Computed values

Q: What does r²SCAN+rVV10 with HSE06 band edges give for the HfB2(10-11)/SrMg2As2(0001) interface, lattice match 2 (remark: this method failed a lab check: a barrier's change between two metals on one substrate)?
A: The Schottky barrier Φn is 0.574 eV and the Schottky barrier Φp is 1.28 eV.

Q: What does r²SCAN+rVV10 with HSE06 band edges give for the MoP(10-11)/V2O5(001) interface (remark: this method failed a lab check: a barrier's change between two metals on one substrate)?
A: The Schottky barrier Φn is 0.32 eV and the Schottky barrier Φp is 2.51 eV.

Q: What does r²SCAN+rVV10 with HSE06 band edges give for the Ti3InN(100)/CaCN2(01-12) interface (remark: this method failed a lab check: a barrier's change between two metals on one substrate)?
A: The Schottky barrier Φn is 2.34 eV and the Schottky barrier Φp is 2.52 eV.

Task: estimate the r²SCAN with HSE06 band edges result for PtAl2 deposited on AlN(0001) (remark: this method failed its lab check).
Answer: Schottky barrier Φn 2.93 eV and Schottky barrier Φp 2.68 eV

Q: What does r²SCAN with HSE06 band edges give for CoSi deposited on Si(100), with segregated Ir (remark: this method failed its lab check)?
A: The Schottky barrier Φn is 0.66 eV and the Schottky barrier Φp is 0.45 eV.

Task: estimate the r²SCAN+rVV10 with HSE06 band edges result for the fcc Co(110)/B6P(10-11) interface (remark: this method failed a lab check: a barrier's change between two metals on one substrate).
Answer: Schottky barrier Φn 1.26 eV and Schottky barrier Φp 1.94 eV

Q: What does r²SCAN+rVV10 with HSE06 band edges give for the Ag(100)/Ba3TiS5(001) interface, lattice match 2 (remark: this method failed a lab check: a barrier's change between two metals on one substrate)?
A: The Schottky barrier Φn is 0.322 eV and the Schottky barrier Φp is 1.88 eV.

Task: estimate the r²SCAN+rVV10 with HSE06 band edges result for monolayer WS2 on ZrSiTe (remark: this method failed a lab check: a barrier's change between two contacts, against spectra).
Answer: Schottky barrier Φn 1.109 eV and Schottky barrier Φp 0.958 eV